DFT results

| crystal | symmetry | method | result |
|---|---|---|---|
| Fe₁₁WY | No. 44 | r²SCAN | Y local moment -0.33 Bohr magnetons; W local moment -0.71 Bohr magnetons |
| InN₂NiTi₄ | No. 187 | r²SCAN | Ni local moment 0.14 Bohr magnetons |
| CrCuFeO₄ | No. 91 | r2SCAN+U | Cu local moment -0.62 Bohr magnetons; Fe local moment 3.70 Bohr magnetons; Cr local moment -2.33 Bohr magnetons |
| Ag₂Cl₈RbRe | No. 2 | r2SCAN+rVV10 | Ag local moment -0.13 Bohr magnetons; Re local moment 1.62 Bohr magnetons |
| Ce₃O₇Pu | No. 63 | r2SCAN+U | Pu local moment 3.56 Bohr magnetons |
| AgCs₂Np₃S₈ | No. 1 | r2SCAN+rVV10 | Ag local moment -0.06 Bohr magnetons |
| Bi₆O₁₂Pu | No. 2 | r2SCAN+U | Pu local moment 1.89 Bohr magnetons |
| Am₂ClF₆ | No. 12 | r²SCAN | Am local moment 5.06 Bohr magnetons; Cl local moment -0.10 Bohr magnetons |
| Cd₂MgNpO₆ | No. 14 | r2SCAN+U | Np local moment 1.05 Bohr magnetons |
| Zr3Fe3NiGe2 | P-62m | r²SCAN | Zr local moment -0.26 Bohr magnetons; Fe local moment 2.83 Bohr magnetons; Ni local moment 0.62 Bohr magnetons |
| C₈H₂₀N₁₄Ni | No. 2 | r2SCAN+rVV10 | Ni local moment 1.61 Bohr magnetons |
| C₂CsNiO₆ | No. 15 | r2SCAN+U | Ni local moment 1.64 Bohr magnetons |
| AcO₆RhSn | No. 163 | r²SCAN | Rh local moment 0.92 Bohr magnetons; O local moment 0.13 Bohr magnetons |
| Rb3CaCe3Se8 | R-3m | r2SCAN+rVV10 | Ce local moment 0.42 Bohr magnetons |
| CuP₂S₆V | No. 1 | r2SCAN+rVV10 | V local moment 1.72 Bohr magnetons |
| CrHf₂Pt₉ | No. 123 | r²SCAN | Cr local moment 3.37 Bohr magnetons |
| GeLaSc | No. 129 | r²SCAN | La local moment 0.35 Bohr magnetons; Sc local moment 0.51 Bohr magnetons; Ge local moment -0.05 Bohr magnetons |
| BrCrTe | No. 156 | r2SCAN+rVV10 | Cr local moment 3.16 Bohr magnetons; Te local moment -0.23 Bohr magnetons |
| Pb2GdAl3O8 | Pn-3m | r²SCAN | Gd local moment 6.86 Bohr magnetons |
| Sr4As2N | I4/mmm | r2SCAN+rVV10 | N local moment 0.49 Bohr magnetons |
| GaPdZr₆ | No. 200 | r²SCAN | Zr local moment 0.03 Bohr magnetons |
| LaO₆PtSr₂ | No. 225 | r²SCAN | Pt local moment 0.37 Bohr magnetons; O local moment 0.08 Bohr magnetons |
| CGaSc₂V | No. 123 | r²SCAN | V local moment 1.34 Bohr magnetons; Ga local moment -0.12 Bohr magnetons; C local moment -0.13 Bohr magnetons |
| Fr₂RbCmF₆ | No. 225 | r²SCAN | μCm 6.34 Bohr magnetons |